DFT results

* Nd2Ti2O7 pyrochlore: r²SCAN cell volume (Z = 8) 1099 Å³
* orthorhombic TaVO5 (space group No. 62): r2SCAN+U unit cell volume 460.6 Å³, number of atoms in the cell 28, volume per atom 16.45 Å³
* NASICON NaTi2(PO4)3: HSE06 unit cell volume (hexagonal axes, 108 atoms) 1369 Å³, volume per atom 12.68 Å³
* Ni2In-type Mg2Ge: PBEsol unit cell volume (6 atoms) 115.2 Å³, volume per atom 19.20 Å³
* orthorhombic TaZrN2 (space group No. 26): PET-OMAD-S (machine-learned potential) unit cell volume 111.1 Å³, number of formula units Z 2, volume per atom 13.89 Å³
* ZrSe2 (space group P-3m1): vdW-DF-cx volume of the unit cell 73.74 Å³, number of atoms in the cell 3
* tetragonal FeMn2Pt (space group No. 123): PET-OMat-S (machine-learned potential) unit cell volume (Z = 1) 51.72 Å³
* monoclinic Ga2AlB2Sb5 (space group No. 8): r²SCAN conventional cell volume (20 atoms) 485.5 Å³
* Li4Mn2P3 (space group C222): r²SCAN unit cell volume (Z = 4) 582.5 Å³
* orthorhombic Ga3O3N (space group No. 46): r²SCAN unit cell volume 288.7 Å³, number of formula units Z 4
* hexagonal Ti2SnN (space group No. 194): r²SCAN volume of the unit cell 115.9 Å³, number of atoms in the cell 8
* cubic NiCu (space group No. 221): EAM (force field) unit cell volume 24.21 Å³, number of atoms in the cell 2
* K4SiGeAs4 (space group I222): AM05 unit cell volume (20 atoms) 608.2 Å³
* monoclinic OsSbTe (space group No. 14): r2SCANh conventional cell volume 266.5 Å³, number of formula units Z 4
* monoclinic PbMgSn2Br8 (space group No. 10): r2SCAN+rVV10 unit cell volume 391.1 Å³, number of atoms in the cell 12
* tetragonal TmFeBC (space group No. 76): PBE cell volume 199.4 Å³, number of formula units Z 4
* hexagonal MnIr3 (space group No. 194): r²SCAN cell volume V (Z = 2) 111.1 Å³
* triclinic SnMoN (space group No. 2): r2SCAN+rVV10 unit cell volume 1383 Å³, number of formula units Z 24
* Cs2NaMnH6 (space group P-3m1): r²SCAN volume of the unit cell (10 atoms) 189.4 Å³
* tetragonal AlNbO4 (space group No. 88): MACE-MPA-0 (machine-learned potential) volume of the conventional unit cell (24 atoms) 242.8 Å³, volume per atom 10.12 Å³
* PdTe2 (space group Pnma): PBEsol cell volume V 291.5 Å³, number of atoms in the cell 12
* orthorhombic Ba4MgZnAs4 (space group No. 23): PET-OMat-S (machine-learned potential) cell volume 641.6 Å³, number of formula units Z 2, volume per atom 32.08 Å³
* hexagonal Li7CBr3 (space group No. 191): r2SCAN+rVV10 unit cell volume (Z = 1) 214.4 Å³, volume per atom 19.49 Å³
* tetragonal Mg3Sc2Os (space group No. 123): HSE06 unit cell volume 127.8 Å³, number of atoms in the cell 6, volume per atom 21.29 Å³
* triclinic C8H12O4 (space group No. 2): BEEF-vdW volume of the conventional unit cell (24 atoms) 214.6 Å³, volume per atom 8.941 Å³
* orthorhombic YInSe2 (space group No. 38): r²SCAN volume of the conventional unit cell 194.2 Å³, number of atoms in the cell 8
* rock-salt VN (space group Fm-3m): r²SCAN unit cell volume (Z = 4) 69.23 Å³, volume per atom 8.653 Å³
* Mg2Pd (space group P-62m): r²SCAN conventional cell volume (Z = 3) 160.9 Å³, volume per atom 17.88 Å³
* H8Mn3P2O12 (space group P21/c): PBEsol (remark: not the ground state) cell volume V (Z = 2) 458.4 Å³, volume per atom 9.168 Å³
* monoclinic KCu3S2 (space group No. 12): PBEsol unit-cell volume 413.0 Å³, number of formula units Z 4
* InAg7O4 (space group C2/m): PET-OMAD-S (machine-learned potential) cell volume V (Z = 2) 416.2 Å³
* monoclinic Cs3Bi7Se12 (space group No. 8): r2SCAN+rVV10 volume of the unit cell 1451 Å³, number of formula units Z 2